Calculated properties

| formula | space group | functional | result |
|---|---|---|---|
| orthorhombic InPd₂Sc₂ | Cmmm, #65 | DFT (r2SCAN) | volume of the conventional unit cell 195.7 Å³; number of atoms in the cell 10 |
| Sc2Se2Te | Immm | PET-OMat-S (machine-learned potential) | unit cell volume 272.1 Å³; number of atoms in the cell 10 |
| monoclinic Cu₃Ca₃Si | C2/m, #12 | DFT (r2SCAN) | unit-cell volume (28 atoms) 609.8 Å³ |
| rhombohedral AlTe | R3m, #160 | r2SCAN+D3(BJ) | unit cell volume (hexagonal axes) 375.0 Å³; number of formula units Z 6 |